Formula, Space group, Case, Functional, Result
delafossite silver aluminate, R3̄m, 1s core orbital of oxygen, hybrid DFT (HSE06), binding energy below the valence band edge 527.94 eV
lead zirconate, Amm2, 3d5/2 core orbital of zirconium, hybrid DFT (HSE06), binding energy below the valence band edge 178.16 eV
BaLa2PtO5, P4/mbm, "Pt 4f core level, reference: platinum, in space group 225", DFT (r2SCAN), binding energy below the valence band edge 72.39 eV; core-level shift (CLS) 1.32 eV; ΔBE (initial-state contribution) -0.53 eV; final-state screening contribution to the chemical shift 1.85 eV
ordered Ba₀.₈₇₅Sr₀.₁₂₅TiO₃, I4mm, 2p3/2 core orbital of titanium, hybrid DFT (HSE06), binding energy below the valence band edge 455.54 eV
Sr2SnO4, Cmce, "Sn 3d core level, reference: white tin, in space group 141", DFT (r2SCAN), binding energy below the valence band edge 484.05 eV; core-level shift (CLS) -0.85 eV; ΔBE (initial-state contribution) -2.69 eV; final-state screening contribution to the chemical shift 1.84 eV
Bi₂GeO₅, Cmc2₁, 3d5/2 core orbital of germanium, hybrid DFT (HSE06), binding energy below the valence band edge 28.98 eV
CuAu-ordered GaAs₀.₅P₀.₅, -, "2p core orbital of phosphorus, reference: CoP, in space group 62", DFT (r2SCAN), binding energy below the valence band edge 128.15 eV; core-level shift (CLS) -1.35 eV; ΔBE (initial-state contribution) -1.76 eV; final-state screening contribution to the chemical shift 0.41 eV
InZn₂PN₄, Pmn2₁, 1s core orbital of nitrogen, hybrid DFT (HSE06), binding energy below the valence band edge 394.92 eV
ordered W₀.₂₅Mo₀.₇₅S₂, P6̄m2, 4f7/2 core orbital of tungsten, hybrid DFT (HSE06), binding energy below the valence band edge 31.91 eV